First-principles data

r2SCAN meta-GGA predicts that Zr₄IrZn₃ (space group Pmmm, no. 47) has a DOS at E_F with SOC of 0.55 per eV per atom and a cohesive energy E_c including the spin-orbit interaction of 4.61 eV per atom. r2SCAN meta-GGA predicts that NbFeRhIr (space group I-4m2) has a DOS at E_F with SOC of 0.46 per eV per atom and a cohesive energy E_c including the spin-orbit interaction of 6.07 eV per atom. r2SCAN meta-GGA predicts that YNi₂Te₃ (space group P2₁/m, no. 11) has a DOS at E_F with SOC of 0.76 per eV per atom. r2SCAN meta-GGA gives V2PtN (space group R-3m) a DOS at E_F with SOC of 0.62 per eV per atom and a cohesive energy E_c including the spin-orbit interaction of 5.72 eV per atom.